crystal	space group	case	method	remark	result	observed
InSb-I	-	substitutional cadmium impurity at the indium site, 1-in-16 replacement	r2SCAN	-	lattice constant a 6.546 Å; mean distance from the doped site to its 4 nearest neighbours 2.807 Å; change in volume per atom -0.637 %	-
Ca2IrCuAl4	Amm2	-	r2SCAN	-	shear modulus 46.1 GPa; Young's modulus 111 GPa; Poisson ratio 0.21; density 4.72 g/cm³; hydrostatic bulk modulus 59.7 GPa; universal anisotropy index 0.64	-
YScAs	I4/mmm	-	r2SCAN	-	magnon bandwidth 640 meV	-
Ti2Ta3B6	Cmmm	-	r2SCAN	-	interband ε2 (0.5 eV) 50; interband ε2 (0.75 eV) 43; interband ε2 (1 eV) 36; interband ε2 (1.25 eV) 30; interband ε2 (1.5 eV) 29; interband ε2 (2 eV) 22	-
CuZn3InS5	P1	missing zinc atom, site at 0.99 0.4 0.79, multiplicity 1, Wyckoff letter a	HSE06	further charges may be stable	transition level above valence band (0/-1) 0.27 eV; transition level below conduction band (0/-1) 1.91 eV; transition level above valence band (-1/-2) 0.68 eV; transition level below conduction band (-1/-2) 1.50 eV	-
Y6GeAs2Te3	C2/m	-	r2SCAN+rVV10	-	elastic constant (C44) 60.9 GPa; elastic constant (C55) 60.6 GPa; elastic constant (C66) 49.0 GPa; elastic constant (C15) -20.5 GPa; elastic constant (C25) 20.5 GPa; elastic constant (C35) 0.1 GPa	-
amorphous Si92O8 at 2.261 g/cm³	-	-	r2SCAN+rVV10	a learned potential made the glass	Cahill-Pohl minimum thermal conductivity at 300 K 1.0 W/(m K); Cahill-Pohl minimum thermal conductivity at high temperature 1.3 W/(m K); longitudinal speed of sound 7.59 km/s; transverse speed of sound 4.47 km/s	-
cubic perovskite SrFeO3	Pm-3m	-1.5% biaxial strain parallel to (110)	rVV10	-	volume 11 Å³ per atom	-
CaY2Co2Si3O12	I41/acd	-	r2SCAN+U	the magnetic order is undecided	largest atomic moment 2.63 μB; magnetisation 0.00 T; lead of parallel spins over the best other order -1 meV per magnetic atom	-
SnGeO4	I4_1md	-	r2SCAN	-	powder d 0.09 pm/V; largest d with pump and harmonic polarised alike 0.21 pm/V; Miller ratio 0.003 pm/V	-
Mg2FeIrO6	R3	-	r2SCAN+U	-	elastic constant (C15) 8.4 GPa	-
hexagonal GaN	-	defect pair of interstitial fluorine and a substitutional sulfur impurity at the nitrogen site	HSE06	-	metastable transition level above valence band (+1/0) 0.01 eV; metastable transition level below conduction band (+1/0) 3.18 eV	-
C6Al2Cl10N2S4	P-1	-	HSE06+D3(BJ)	-	mean electron mass 2.32 electron masses	-
BiAsO4	I4_1/amd	-	r2SCAN	-	field gradient Vzz (Bi) -13.7 ×10²¹ V/m²; field gradient's asymmetry (Bi) 0.00; quadrupole coupling size (Bi) 140 MHz; highest NQR line (Bi) 23.3 MHz; field gradient Vzz (As) -4.03 ×10²¹ V/m²; field gradient's asymmetry (As) 0.00	-
K6MoBr12	R-3	-	r2SCAN+rVV10	-	volume 42 Å³ per atom	-
Ca2O5I	C2	-	r2SCAN	-	volume 16 Å³ per atom	-
CaLaZnSi3	Fmmm	-	r2SCAN	-	shear modulus 55.7 GPa; Young's modulus 135 GPa; Poisson ratio 0.21; density 4.27 g/cm³; hydrostatic bulk modulus 75.1 GPa; universal anisotropy index 0.19	-
SnS2	P2_1/c	-	LDA	-	calculated band gap 1.8 eV	SnS2 (P-3m1): band gap 2.2 eV (n-type)
InAlP (In content 43.75%)–AlGaAs (Al content 87.5%) heterointerface, strained to GaAs (001)	-	-	HSE06+SOC	-	hole barrier from the first layer into the second -0.327 eV; calculated first layer's gap 2.177 eV; calculated second layer's gap 1.965 eV	-
Mn2ZrGe4O12	P4/nbm	evaluated at temperature T = 600 K	r2SCAN+U	-	frequency below which heat is carried in 100 nm grains (50%) 67 cm-1; frequency below which heat is carried in 100 nm grains (90%) 309 cm-1	-
BeAl2SiN4	I-42m	-	r2SCAN shifted to the HSE06 gap	-	refractive index at long wavelengths 2.02; electronic permittivity 4.08; refractive index at 589 nm 2.05; birefringence at long wavelengths 0.002; birefringence at 589 nm 0.003; Abbe number 48	-
Na3OsBr8	C222	-	r2SCAN+rVV10	-	calculated band gap with spin-orbit coupling 0.00 eV	-
vacancy-ordered double perovskite Rb2PdCl6	Fm-3m	-	r2SCAN and r2SCAN+rVV10	-	electronic permittivity 3.68; ionic permittivity 2.09; refractive index 1.92; birefringence 0.000; reflectance below the gap 0.099; electronic polarisability 26.4 Å³ per formula unit	-
scheelite-type LiLuF4	-	-	r2SCAN0	-	volume 11 Å³ per atom	-